crystal & space group & system & functional & remark & result \\
\hline
L12 MnPt3 & Pm-3m, cubic & Ni incorporated on the Mn sublattice, 1 out of 8 & PBEsol & doubtful & spin polarisation near the Fermi level 21.57 %; net spin moment of the cell 29.97 μB \\
rhombohedral Ag1 Br6 Cu1 Ir1 & R3, rhombohedral & -2.4% equibiaxial strain in (0001) & optPBE-vdW & doubtful: the smearing may have much effect on the result & spin polarisation near the Fermi level -42.32 %; largest spin moment on one atom 0.315 μB \\
HfZrMoS6 & P-31c & - & rev-vdW-DF2 & - & spin polarisation near the Fermi level 29.17 %; largest spin moment on one atom 1.080 μB \\
trigonal C2 Hf5 N4 V1 & P3m1, trigonal & neutral N on the C site (next to 3 Hf and 3 V), 48-atom simulation cell & PBEsol & - & spin polarisation near the Fermi level 1.61 %; largest spin moment on one atom 0.301 μB \\
tetragonal Fe1 Mg5 Pd4 & P4/mmm, tetragonal & - & PBEsol & - & spin polarisation near the Fermi level -28.86 %; largest spin moment on one atom 2.372 μB \\
tetragonal Mo1 Ni1 & P4/mmm, tetragonal & lattice parameters set to MoIr values & r²SCAN+rVV10 & - & spin polarisation near the Fermi level 28.12 %; largest spin moment on one atom 0.612 μB \\
hexagonal Eu1 Fe5 & P6/mmm, hexagonal & - & PBEsol & - & spin polarisation near the Fermi level 59.52 %; largest spin moment on one atom 6.211 μB \\